[PBEsol, of the electrons alone, at long wavelengths] Zr₂VO₅(PO₄) (Aem2): refractive index = 2.012, optical birefringence = 0.211
[PBE, of the electrons alone] alpha-LiFeO2-type LiInO₂: refractive index = 2.114, optical birefringence = 0.006
[r2SCAN, of the electrons alone, at long wavelengths] KNaV₂O₆ (R-3): refractive index = 2.079, optical birefringence = 0.543
[r2SCAN, of the electrons alone, at long wavelengths] Cs₄Na₃Ac₇O₁₄ (R-3m): refractive index = 1.907, optical birefringence = 0.116
[r2SCAN, of the electrons alone, at long wavelengths] scheelite-type NaTcO₄ (I4₁/a): refractive index = 1.747, optical birefringence = 0.070
[r2SCAN, of the electrons alone] Li₂MgGeO₄ (Pc): refractive index = 1.670, optical birefringence = 0.017
[r2SCAN, of the electrons alone, at long wavelengths] Rb₂Ga₁₂Se₁₃ (P-6): refractive index = 2.276, optical birefringence = 0.575
[r2SCAN, of the electrons alone, at long wavelengths] Na₃CoH₆ (R-3): refractive index = 1.821, optical birefringence = 0.002
[r2SCAN, of the electrons alone, at long wavelengths] CdZn(SCN)4 (I-4): refractive index = 1.783, optical birefringence = 0.122
[r2SCAN, of the electrons alone] NaAu₃Te₂ (R-3m): refractive index = 2.536
[r2SCAN, of the electrons alone, at long wavelengths] tetragonal PtS: refractive index = 3.580, optical birefringence = 0.726
[r2SCAN, of the electrons alone, at long wavelengths] MgAlSiN₃ (Cc): refractive index = 2.029, optical birefringence = 0.040